Simulation summary

SnRh6La2B in R-3m by DFT (r2SCAN) => mean Bader basin volume (La) 21.4 Å³, mean Bader basin volume (Rh) 19.3 Å³, mean Bader basin volume (Sn) 20.5 Å³, mean Bader basin volume (B) 6.1 Å³
IrNiZr2 in P21/m by DFT (r2SCAN) => volume 17.5 Å³ per atom
NiZr2Sc in Cmcm by DFT (r2SCAN) => field gradient Vzz (Sc) 1.58 ×10²¹ V/m², field gradient's asymmetry (Sc) 0.21, quadrupole coupling size (Sc) 8.43 MHz, highest NQR line (Sc) 1.80 MHz, field gradient Vzz (Zr) 4.87 ×10²¹ V/m², field gradient's asymmetry (Zr) 0.75
GaNbSc in P4/nmm by DFT (r2SCAN) => plasma frequency 3.87 eV, rms Fermi velocity 5.73 ×10⁵ m/s, resistivity times mean free path 20.0 ×10⁻¹⁶ Ω m², lowest plasma frequency 1.22 eV, highest plasma frequency 4.67 eV, resistivity times mean free path along best axis 14.0 ×10⁻¹⁶ Ω m²
LiScSn2O6 in R3 by DFT (r2SCAN) => lowest optical phonon at the zone centre (negative if imaginary) 173.7 cm⁻¹, mean electronic relative permittivity 4.042, long-wavelength refractive index (mean over directions) 2.010, birefringence (extraordinary less ordinary index) -0.037
Mo2LiO4 in C2/c by hybrid DFT (HSE06) => calculated least direct gap 1.54 eV
ScSr2SbO6 in I4/m, under biaxial strain of +0.8% in the (110) plane by MACE-MPA-0 (machine-learned potential) => energy relative to the unstrained cell 1.650 meV/atom, mean in-plane stress, positive in tension 2.422 GPa
Au3AgRb3 in Cmcm, wavelength: 1064, thickness: 10 by DFT (r2SCAN) => least plasma energy over polarisations 2.01 eV, ratio of the second-greatest to the greatest of the three principal plasma energies 0.62, reflectance at 1064 nm 55 %, plasmonic quality −ε1/ε2 at 1064 nm 0.86, lightness L* 65, redness a* 6